First-principles data

Compound, Symmetry, Theory, Result
Cd2HgS3, P3m1, r2SCAN+D4, cell volume 152.5 Å³; number of formula units Z 1
Y2AuZn intermetallic, Pm, HSE, cell volume (4 atoms) 94.86 Å³
thallium cadmium tin telluride (Tl2CdSnTe4), I-42m, GGA-PBE, cell volume (16 atoms) 552.1 Å³
La3CuZn2CdSi2, Amm2, r²SCAN, cell volume 402.2 Å³; number of formula units Z 2
wurtzite CdS, P6_3mc, Stillinger-Weber (force field), cell volume (Z = 2) 99.33 Å³; volume per atom 24.83 Å³
RuCo5 intermetallic, Cmmm, GGA-PBEsol, cell volume 129.2 Å³; number of atoms in the cell 12
C7H3ClN4, P2_1/c, r2SCAN+rVV10, cell volume (Z = 4) 718.2 Å³
LaTi2Ir3 intermetallic, P4/mmm, SevenNet-l3i5 (machine-learned potential), cell volume (Z = 1) 105.7 Å³
nickel copper beryllium silicide (NiCuBeSi), P4/nmm, r²SCAN, cell volume 82.32 Å³; number of atoms in the cell 8; volume per atom 10.29 Å³
RbKIn2P2O, I4mm, r²SCAN, cell volume 337.2 Å³; number of formula units Z 2; volume per atom 24.09 Å³
niobium tungsten silicide (Nb2WSi6), C222, r²SCAN, cell volume (18 atoms) 254.1 Å³
potassium aluminum sulfide (KAlS2), I-42d, HSEsol, cell volume (Z = 4) 392.5 Å³
CsFe2P2, I4/mmm, PET-OMat-S (machine-learned potential), cell volume (10 atoms) 206.8 Å³
CdHgTe2, P4/mmm, PET-OMat-S (machine-learned potential), cell volume 115.7 Å³; number of formula units Z 1
lead copper oxide (PbCu2O2), I4_1/amd, SevenNet-l3i5 (machine-learned potential), cell volume (20 atoms) 313.6 Å³
chalcopyrite CuInS2, I-42d, HSE, cell volume 344.7 Å³; number of atoms in the cell 16; volume per atom 21.54 Å³
B2P2O7F2, R-3, r²SCAN, cell volume (hexagonal axes) 421.2 Å³; number of atoms in the cell 39
Cu2MgIn2S5, Cm, vdW-DF-cx, cell volume (20 atoms) 427.8 Å³; volume per atom 21.39 Å³
cesium potassium tin chloride (CsKSn2Cl6), P4/mmm, GGA-PBEsol, cell volume (10 atoms) 331.7 Å³; volume per atom 33.17 Å³
SC16 GaAs, -, bond-order (force field), cell volume 330.6 Å³; number of formula units Z 8; volume per atom 20.66 Å³
Al10P8SbAs, Pm, GGA-PBE, cell volume (20 atoms) 438.8 Å³
zinc-blende GaN, F-43m, r2SCANh, cell volume (8 atoms) 90.32 Å³
SrTiTeO6, P312, r²SCAN, cell volume (Z = 1) 125.3 Å³
hafnium tantalum carbide (Hf3TaC4), Pm-3m, r²SCAN, cell volume 96.32 Å³; number of formula units Z 1; volume per atom 12.04 Å³